Calculated properties

Calculations on the Ru-Cu-Al compound RuCuAl in No. 107 with PBE yield a volume of the unit cell (Z = 2) of 80.19 Å³ and a volume per atom of 13.36 Å³. With PBE+U, we obtain for cadmium rhodium chromium oxide (Cd3RhCrO6) in No. 167 a volume of the unit cell (hexagonal axes) of 898.3 Å³ and a number of formula units Z of 6. With r²SCAN, we obtain for Lu2Zr11C12 in R-3m a volume of the unit cell (hexagonal axes, 75 atoms) of 1042 Å³. With r²SCAN, we obtain for silver gallium chromium sulfide (AgGaCr4S8) in No. 216 a volume of the unit cell (56 atoms) of 1030 Å³. With PBEsol, we obtain for Ga4SbAs3 in No. 8 a volume of the unit cell of 385.3 Å³ and a number of formula units Z of 2. With SevenNet-l3i5 (machine-learned potential), we obtain for BaSr2TiSn2O9 in P3m1 a volume of the unit cell of 204.2 Å³ and a number of atoms in the cell of 15. Calculations on Cd4Te3Se in No. 215 with BLYP yield a volume of the unit cell of 288.5 Å³, a number of formula units Z of 1 and a volume per atom of 36.07 Å³. With LAK, we obtain for cubic Laves phase LaAl2 in Fd-3m a volume of the unit cell of 551.1 Å³ and a number of formula units Z of 8. Calculations on the V-Ni-Al compound V3Ni6Al in No. 11 with r²SCAN yield a volume of the unit cell of 227.6 Å³, a number of formula units Z of 2 and a volume per atom of 11.38 Å³. With PBE, we obtain for rhodium telluride (Rh2Te) in No. 62 a volume of the unit cell (Z = 4) of 206.3 Å³. With r2SCAN+rVV10, we obtain for the Na-Pd-Pt-In compound Na2PdPtIn in No. 10 a volume of the unit cell of 213.1 Å³, a number of formula units Z of 2 and a volume per atom of 21.31 Å³. Calculations on copper iridium sulfide (CuIrS2) in No. 12 with HSE06 yield a volume of the unit cell (Z = 4) of 269.9 Å³.